According to HSE06, Hf3PbNa2O8 (No. 160) has a theoretical least direct gap of 4.91 eV, a theoretical band gap with spin-orbit coupling of 4.38 eV and a theoretical least direct gap with spin-orbit coupling of 4.46 eV.
At the HSE06 level, LiCa2IO6 (R-3) shows a theoretical least direct gap of 5.20 eV, a theoretical band gap with spin-orbit coupling of 5.03 eV and a theoretical least direct gap with spin-orbit coupling of 5.21 eV.
At the r2SCAN+rVV10 level, HfCs4Se4 (No. 121) shows a shear modulus of 5.0 GPa, a Young's modulus of 13.8 GPa, a Poisson ratio of 0.37, a density of 4.54 g/cm³, a hydrostatic bulk modulus of 17.5 GPa and a universal anisotropy index of 4.7.
At the r2SCAN level, RuCrTa6 (No. 139) shows an interband ε2 (3 eV) of 19 and an interband ε2 (5 eV) of 14.
At the r2SCAN+U level, Bi2MgMnO6 (P21/c) shows a Neel temperature of 13 K, a mean field temperature of 19 K, a Curie Weiss temperature of -12 K, a magnon bandwidth of 4.9 meV, a fastest magnon speed of 2.0 km/s and a slowest magnon speed of 0.44 km/s.
According to r2SCAN, AlWV (No. 63) has a volume of 14.5 Å³ per atom.
According to r2SCAN+U, Mn4O7F (No. 1) has a field gradient Vzz (F) of 10.5 ×10²¹ V/m² and a field gradient's asymmetry (F) of 0.90.
At the r2SCAN level, AlTiAu2 (No. 123) shows a magnetic moment of 0.28 μB per atom.
At the r2SCAN level, the (101) surface plane of Pd2NdSi2 (No. 139) (outermost layer a half-occupied layer of Nd, subsurface Pd) shows an outer atoms move out from slab middle (Nd) of -0.27 Å.
At the r2SCAN+rVV10 level, Tl2GeS3 (No. 12) shows a volume of 25.2 Å³ per atom.
According to r2SCAN+D3(BJ), VWTa2S8 (No. 25) has a density of states within about 0.4 eV of the Fermi level of 0.300 states/eV per atom, a spin polarisation near the Fermi level of -12.31 % and a largest spin moment on one atom of 1.308 μB.
According to TASK, SiSe2 (No. 164) ((0001) biaxial strain, ε = +1.5%) has a hole mass (harmonic mean over directions) of 0.425 m_e.
At the PBEsol+DMFT level, VS2 (No. 205) shows a largest lasting moment of a d shell in the paramagnet of 2.942 μB and a largest instantaneous moment of a d shell of 3.114 μB.
According to r2SCAN, InAgSiS4 (No. 82) (at T = 600 K) has a lattice thermal conductivity (a) of 0.86 W/(m K), a lattice thermal conductivity (b) of 0.86 W/(m K) and a lattice thermal conductivity (c) of 0.84 W/(m K).
At the r2SCAN level, In3AgRh2Mg3 (No. 189) shows an interband ε2 (0.5 eV) of 95, an interband ε2 (0.75 eV) of 44, an interband ε2 (1 eV) of 28, an interband ε2 (1.25 eV) of 18, an interband ε2 (1.5 eV) of 13 and an interband ε2 (2 eV) of 16.
At the PBEsol level, the (10-11) surface plane of NiPt2Si4 (No. 166) (t_film = 9.7 Å) shows a density of states within about 0.2 eV of the Fermi level of 0.405 states/eV per atom.